crystal & symmetry & theory & result \\
\hline
tetragonal ScPd$_6$As & P4/mmm & r²SCAN & As 4p orbital occupancy per atom 3.3; centroid of the occupied As 4p PDOS (E$_F$ = 0) -4.95 eV \\
La2Ni4AlSi & P-3m1 & r²SCAN & Al 3p orbital occupancy per atom 2.4; centroid of the occupied Al 3p PDOS (E$_F$ = 0) -2.79 eV; Si 3p orbital occupancy per atom 3.1; centroid of the occupied Si 3p PDOS (E$_F$ = 0) -3.43 eV \\
monoclinic PdAu$_3$In$_2$ & C2/m & r²SCAN & Pd 4d orbital occupancy per atom 9.4; centroid of the occupied Pd 4d PDOS (E$_F$ = 0) -3.23 eV; Au 5d orbital occupancy per atom 9.7; centroid of the occupied Au 5d PDOS (E$_F$ = 0) -4.50 eV; In 5s orbital occupancy per atom 1.2; centroid of the occupied In 5s PDOS (E$_F$ = 0) -5.98 eV \\
triclinic C$_{18}$H$_{14}$Cl$_4$N$_2$O$_6$ & P-1 & r2SCAN+rVV10 & C 2p orbital occupancy per atom 2.6; occupied C 2p band center relative to the valence band maximum -5.27 eV; H 1s orbital occupancy per atom 0.6; occupied H 1s band center relative to the valence band maximum -6.46 eV; O 2p orbital occupancy per atom 4.8; occupied O 2p band center relative to the valence band maximum -2.97 eV \\
monoclinic CaBrCl & P2$_1$/m & r2SCAN+rVV10 & Br 4p orbital occupancy per atom 5.7; occupied Br 4p band center relative to the valence band maximum -1.16 eV; Cl 3p orbital occupancy per atom 5.8; occupied Cl 3p band center relative to the valence band maximum -1.90 eV \\
Ca2BiNiO6 & P21/m & r2SCAN+U & O 2p orbital occupancy per atom 5.1; centroid of the occupied O 2p PDOS (E$_F$ = 0) -2.30 eV \\
monoclinic Cs$_3$Pb$_2$(CO$_3$)$_3$I & C2/m & r²SCAN & Cs 5p orbital occupancy per atom 6.0; occupied Cs 5p band center relative to the valence band maximum -7.03 eV; Pb 6s orbital occupancy per atom 1.8; occupied Pb 6s band center relative to the valence band maximum -5.72 eV; Pb 6p orbital occupancy per atom 1.1; occupied Pb 6p band center relative to the valence band maximum -2.99 eV \\
Sc3Co3Zn8 & Immm & r²SCAN & Sc 3d orbital occupancy per atom 2.2; centroid of the occupied Sc 3d PDOS (E$_F$ = 0) -1.86 eV; Co 3d orbital occupancy per atom 7.9; centroid of the occupied Co 3d PDOS (E$_F$ = 0) -2.44 eV; Zn 3d orbital occupancy per atom 10; centroid of the occupied Zn 3d PDOS (E$_F$ = 0) -7.52 eV \\
tetragonal YZnSi & I4$_1$md & r²SCAN & Y 4d orbital occupancy per atom 2.3; centroid of the occupied Y 4d PDOS (E$_F$ = 0) -2.16 eV; Zn 3d orbital occupancy per atom 9.9; centroid of the occupied Zn 3d PDOS (E$_F$ = 0) -7.69 eV; Si 3p orbital occupancy per atom 3.6; centroid of the occupied Si 3p PDOS (E$_F$ = 0) -2.71 eV \\
hexagonal YbMnGe & P-62m & r²SCAN & Yb 5d orbital occupancy per atom 2.0; centroid of the occupied Yb 5d PDOS (E$_F$ = 0) -3.34 eV; Yb 4f orbital occupancy per atom 13.7; centroid of the occupied Yb 4f PDOS (E$_F$ = 0) -0.46 eV; Mn 3d orbital occupancy per atom 5.4; centroid of the occupied Mn 3d PDOS (E$_F$ = 0) -3.42 eV \\
monoclinic Fe$_2$Ge$_3$O$_8$ & C2/m & r2SCAN+U & Fe 3d orbital occupancy per atom 6.2; occupied Fe 3d band center relative to the valence band maximum -3.32 eV; Ge 4s orbital occupancy per atom 0.6; occupied Ge 4s band center relative to the valence band maximum -9.26 eV; Ge 4p orbital occupancy per atom 0.9; occupied Ge 4p band center relative to the valence band maximum -6.24 eV \\
Sc11Mg13 & Cmmm & r²SCAN & Sc 3d orbital occupancy per atom 2.1; centroid of the occupied Sc 3d PDOS (E$_F$ = 0) -0.90 eV \\
tetragonal TaRuRhGa & I-4m2 & r²SCAN & Ga 4s orbital occupancy per atom 1.1; centroid of the occupied Ga 4s PDOS (E$_F$ = 0) -7.79 eV; Ga 4p orbital occupancy per atom 2.3; centroid of the occupied Ga 4p PDOS (E$_F$ = 0) -4.13 eV \\
monoclinic SmSnF$_7$ & P2$_1$/c & r²SCAN & Sm 5d orbital occupancy per atom 0.9; occupied Sm 5d band center relative to the valence band maximum -2.19 eV; Sn 5s orbital occupancy per atom 0.5; occupied Sn 5s band center relative to the valence band maximum -5.59 eV; Sn 5p orbital occupancy per atom 0.6; occupied Sn 5p band center relative to the valence band maximum -3.26 eV \\
rhombohedral PuIBrF & R3m & r2SCAN+rVV10 & Br 4p orbital occupancy per atom 5.3; occupied Br 4p band center relative to the valence band maximum -3.21 eV; F 2p orbital occupancy per atom 5.5; occupied F 2p band center relative to the valence band maximum -6.48 eV \\
La6Co2Pt & P-31m & r2SCAN+rVV10 & Pt 5d orbital occupancy per atom 8.8; centroid of the occupied Pt 5d PDOS (E$_F$ = 0) -4.05 eV \\